Simulation summary

LuSbS₄ (C2/c, monoclinic)
functional: SevenNet-0 (machine-learned potential)
lowest Γ-point phonon frequency excluding acoustic modes (imaginary reported as negative): 65.91 cm⁻¹

TeS (P1, triclinic), (001) plane strained biaxially by -3%
functional: PET-OMat-S+D3(BJ) (machine-learned potential)
V/N: 26 A^3/atom

NbPd₄Zn₅ (P4/mmm, tetragonal)
functional: DFT-r2SCAN
Nb 4d PDOS at E_F (states/eV/Nb atom): 1.01
Pd 4d PDOS at E_F (states/eV/Pd atom): 0.13
Zn 3d PDOS at E_F (states/eV/Zn atom): 0.009

barium cerium niobate (Ba₂CeNbO₆) (C2/m, monoclinic)
functional: r2SCAN+U
Nb quadrupolar coupling constant C_Q (absolute value): 5.82 MHz
frequency of the uppermost Nb NQR line: 0.900 MHz